crystal & space group & theory & result \\
\hline
Hf$_4$S$_3$Se$_3$Te$_2$ & P3m1 & rVV10 & conventional cell volume 314.6 Å³; number of formula units Z 1 \\
Ni3AgCuGa3 & Pmm2 & DFT-PBEsol & volume of the conventional unit cell (Z = 1) 102.7 Å³; volume per atom 12.84 Å³ \\
Ac$_3$Al$_2$S$_7$ & P6$_3$ & DFT-r2SCAN & cell volume V 603.8 Å³; number of formula units Z 2 \\
TiNbSi$_4$ & C2/m & DFT-PBEsol & volume of the conventional unit cell 344.3 Å³; number of atoms in the cell 24; volume per atom 14.35 Å³ \\
KHfS$_2$ & R$\bar{3}$m & r²SCAN+rVV10 & volume of the unit cell (hexagonal axes) 259.6 Å³; number of atoms in the cell 12 \\
Zr$_3$Mo$_{13}$ & Amm2 & DFT-r2SCAN & cell volume V 530.2 Å³; number of formula units Z 2 \\
TaWMo & Fmm2 & EAM (force field) & unit cell volume (Z = 4) 196.8 Å³ \\
SnV4O12 & C2 & PBE+U & volume of the unit cell (Z = 2) 537.2 Å³; volume per atom 15.80 Å³ \\
Mg2Cd3Se3S2 & Cm & DFT-r2SCAN & cell volume 525.9 Å³; number of formula units Z 2; volume per atom 26.30 Å³ \\
CaAgGaAl2 & I4mm & SCAN+rVV10 & volume of the conventional unit cell 195.6 Å³; number of atoms in the cell 10 \\
V$_2$Pd & Cmcm & PET-OMAD-S (machine-learned potential) & unit-cell volume 161.0 Å³; number of formula units Z 4; volume per atom 13.41 Å³ \\
Cu$_3$PAs & P$\bar{6}$m2 & DFT-PBE & unit cell volume (5 atoms) 89.31 Å³; volume per atom 17.86 Å³ \\